Calculated properties

Q: What does GFN1-xTB (tight binding) give for hexagonal close-packed Ti?
A: The unit cell volume is 36.59 Å³ and the number of atoms in the cell is 2.

Task: estimate the PBE result for Ti3Ni4Al in P4/mmm.
Answer: unit cell volume 106.5 Å³, number of atoms in the cell 8 and volume per atom 13.31 Å³